Calculated properties

MnFeRe2O8 in P-1 | r2SCAN+U | volumetric mass density: 7.49 g/cm^3 | signed distance to the hull of all other phases (positive above): 38 meV per atom
fcc copper | GGA-PBE | density of states N(E) averaged over approximately EF ± 0.2 eV: 0.293 states/eV per atom | mean magnitude of the group velocity on the Fermi surface: 11.26 10⁵ m/s | Hill-averaged shear modulus GH: 53.64 GPa | Hill Young's modulus EH: 143.2 GPa | stiffness matrix element C11: 180.0 GPa | stiffness matrix element C12: 127.0 GPa [lab value: shear modulus 46.4 GPa (fcc), Young's modulus 124 GPa (bulk), C11 168.3 GPa (fcc), C12 122.1 GPa (single crystal, 298 K)]
half-Heusler MnPdSb in F-43m, transition: Curie | PBE force theorem | Curie-Weiss temperature ΘCW from force-theorem exchange parameters: 711 K | magnon bandwidth W (force theorem): 112 meV | spin-wave stiffness D from the magnetic force theorem: 336 meV Å²
ZnCdTe2 in P-4m2 | PET-OMAD-S (machine-learned potential) | atomic volume: 31.0 Å³ per atom
PtHg2 in P4/mmm | LDA | density of states N(E) averaged over approximately EF ± 0.2 eV: 0.300 states/eV per atom | mean magnitude of the group velocity on the Fermi surface: 10.33 10⁵ m/s
Ta5Cu4Si4 in I4/m | GGA-PBE | volumetric mass density: 11.25 g/cm^3 | signed distance to the hull of all other phases (positive above): -43 meV per atom | E_coh per atom: 6.06 eV per atom | N(EF): 0.28 per eV per atom
Mn2O3(OH) in Pm | r2SCAN+U | volumetric mass density: 4.62 g/cm^3 | signed distance to the hull of all other phases (positive above): 3 meV per atom
rock-salt quicklime, +1.6% uniaxial strain along [111], other dimensions held | GGA-PBE | electron effective mass: 0.59 m₀ [lab value: unstrained CaO (phase not stated): electron mass 0.5 m_e (700 K, Hall mobility)]